{"formula": "Cs2AgCuF6", "sg": "I4/mmm", "xc": "r2SCAN+U", "theoretical band gap [eV]": 0.27}
{"formula": "hexagonal BaZn(BO3)F", "sg": "P-6", "xc": "r2SCAN meta-GGA", "electrons per atom (filled shells, Ba 5p)": 5.9, "band centre from the valence band top (filled shells, Ba 5p) [eV]": -10.62, "electrons per atom (filled shells, Zn 3d)": 9.9, "band centre from the valence band top (filled shells, Zn 3d) [eV]": -4.05, "electrons per atom (filled shells, B 2p)": 1.1, "band centre from the valence band top (filled shells, B 2p) [eV]": -4.09}
{"formula": "rhombohedral K4ZnP2", "sg": "R-3m", "case": "electrons in the conduction band", "xc": "r2SCAN + SOC", "highest power factor over relaxation time (with a coefficient of at least 100 microvolt per K, 900 K) [×10¹⁰ W/(m K² s)]": 12}
{"formula": "wurtzite-stannite Cu2CdSiSe4", "case": "indium dopant on a cadmium site", "xc": "r2SCAN with HSE06 band edges", "zero phonon line (hole capture at charge 0) [eV]": 1.34, "relaxation energy (hole capture at charge 0) [eV]": 0.35, "mean phonon energy (hole capture at charge 0) [meV]": 22, "lower bound on the Huang Rhys factor (hole capture at charge 0)": 15.8, "classical barrier to nonradiative capture (hole capture at charge 0) [eV]": 0.68, "emission peak if radiative (hole capture at charge 0) [eV]": 0.98}
{"formula": "orthorhombic Sr5Se4Te", "sg": "Immm", "case": "constrained to the Ba5Se4Te lattice", "xc": "GGA-PBEsol", "lowest optical phonon at the zone centre (negative if imaginary) [cm⁻¹]": 44.40, "mean electronic relative permittivity": 5.258, "long-wavelength refractive index (mean over directions)": 2.293}
{"formula": "rock-salt SrPo", "xc": "r2SCAN meta-GGA", "lattice thermal conductivity in its best direction at 300 K by the Boltzmann equation in r2SCAN [W/(m K)]": 6.28}
{"formula": "NaLu(SeO4)2", "sg": "C2/m", "xc": "r2SCAN meta-GGA", "nearest neighbours (Se–O) [Å]": 1.60, "nearest neighbours (Lu–O) [Å]": 2.17, "nearest neighbours (Na–O) [Å]": 2.35}
{"formula": "orthorhombic Mg2Pb4S5Se", "sg": "Pmm2", "xc": "GGA-PBEsol", "remark": "doubtful", "mean electronic relative permittivity": 12.42, "long-wavelength refractive index (mean over directions)": 3.524}
{"formula": "SrGa2Sn3", "sg": "P42/mmc", "xc": "r2SCAN meta-GGA", "volume [Å³ per atom]": 30.2}
{"formula": "trigonal MgPtTeO6", "sg": "P-31c", "xc": "HSE06 hybrid DFT", "theoretical band gap [eV]": 4.00}
{"formula": "Li8FeO6", "sg": "P-1", "xc": "r2SCAN+U", "energy above hull [meV/atom]": 28, "density [g/cm³]": 2.81}
{"formula": "monoclinic Li2GaMnSe4", "sg": "P2/m", "case": "↑↓↑↓ spin stacking of (001) planes", "xc": "N12", "remark": "doubtful: it includes the strain energy of another functional's geometry", "energy relative to the ferromagnetic start [meV per Mn atom]": 27.98}
{"formula": "GeP2S6", "sg": "R3", "xc": "r2SCAN + SOC", "remark": "The undoped crystal's own electrons and holes change the coefficient by 10 μV/K or more up to 10¹⁸ per cm³ at 900 K, and the second set's often at heavier doping and lower temperature too. Those values hang on the gap, and on giving electrons and holes the same relaxation time. r2SCAN usually makes a gap too narrow. HSE06 gives these bands a gap of 1.79 eV", "undoped Seebeck coefficient with scattering by density of states (600 K) [μV/K]": -934, "undoped Seebeck coefficient with scattering by density of states (900 K) [μV/K]": -591}
{"formula": "Sr2MgZn", "sg": "P4mm", "xc": "HSE06 hybrid DFT", "volume [Å³ per atom]": 35.0}
{"formula": "tetragonal Ba4Bi2O", "sg": "I4mm", "case": "nitrogen dopant on an oxygen site", "xc": "r2SCAN+rVV10 with HSE06 band edges", "transition level above valence band (0/-1) [eV]": 0.01, "transition level below conduction band (0/-1) [eV]": 1.06}
{"formula": "trigonal Sr2CN2F2", "sg": "P-3m1", "case": "+0.5% uniaxial strain parallel to [1-100]", "xc": "r2SCAN meta-GGA", "lowest optical phonon at the zone centre (negative if imaginary) [cm⁻¹]": 69.51}
{"formula": "monoclinic BiFeCr2O8", "sg": "C2/m", "xc": "r2SCAN+U shifted to the HSE06 gap", "refractive index at 589 nm (at 16° from a)": 2.57, "refractive index at 589 nm (along b)": 3.06, "refractive index at 589 nm (at 17° from c)": 3.32}
{"formula": "tetragonal BaAg2F8", "sg": "I422", "xc": "GGA-PBEsol", "theoretical smallest direct gap [eV]": 1.890}
{"formula": "tetragonal MgHf2Pd9", "sg": "P4/mmm", "xc": "r2SCAN meta-GGA", "energy of formation [eV per atom]": -0.77}
{"formula": "orthorhombic Ca4MgSi2N6", "sg": "Fddd", "case": "oxygen dopant on a nitrogen site, Wyckoff site 32h, x = 0.09, y = 0.37, z = 0.45, growth conditions giving the lowest defect formation energy", "xc": "r2SCAN with HSE06 band edges", "remark": "further charges may be stable", "formation energy with Fermi level at valence band top (charge +1) [eV]": -1.23, "formation energy with Fermi level at valence band top (charge -1) [eV]": 6.14}
{"formula": "monoclinic BaBSe3", "sg": "P2_1/c", "xc": "r2SCAN+rVV10", "field gradient Vzz (Ba) [×10²¹ V/m²]": 5.33, "field gradient's asymmetry (Ba)": 0.35, "quadrupole coupling size (Ba) [MHz]": 30.4, "highest NQR line (Ba) [MHz]": 15.5, "field gradient Vzz (B) [×10²¹ V/m²]": 2.18, "field gradient's asymmetry (B)": 0.49}
{"formula": "BaPdGa", "case": "(110) film, about 10 Å thick (on the ordered crystal's own axes), with Sr for the outermost Ba", "xc": "HSE06 hybrid DFT", "theoretical band gap [eV]": 0.00}
{"formula": "a-SiCN:H (23 at.% Si, 14 at.% C, 13 at.% N and 50 at.% H, density 1.844 g/cm³)", "xc": "r2SCAN+rVV10", "remark": "a learned potential made the glass", "Young's modulus [GPa]": 60.8, "mean bond length [Å]": 1.803, "formation energy [eV/atom]": -0.314, "pressure [GPa]": 1.9}
{"formula": "RhCu3", "sg": "I4/mmm", "xc": "MS-B86bl", "density of states within about 0.2 eV of the Fermi level [states/eV per atom]": 0.696, "mean Fermi velocity [10⁵ m/s]": 2.167}